Q: What does DD-RSH-CAM give for a tellurium vacancy defect in monoclinic Sr<sub>2</sub>MgTeO<sub>6</sub> (C2/m, No. 12)?
A: The ε(3+/4+) − E<sub>v</sub> is 0.51 eV, the E<sub>c</sub> − ε(3+/4+) is 5.87 eV, the ε(2+/3+) − E<sub>v</sub> is 1.63 eV, the E<sub>c</sub> − ε(2+/3+) is 4.75 eV, the ε(6-/2-) − E<sub>v</sub> is 4.40 eV and the E<sub>c</sub> − ε(6-/2-) is 1.98 eV.

Task: estimate the r2SCAN result for cubic VSi (P2<sub>1</sub>3, No. 198) (on the lattice of WSi).
Answer: density of electronic states g(E) within roughly 0.2 eV on either side of the Fermi level 0.501 states/eV per atom